Calculated properties

Q: What does linear response in r2SCAN give for Pd2Zn [Pnma]?
A: The electron-phonon coupling λ in r2SCAN, with any correction for spin-orbit coupling is 0.12.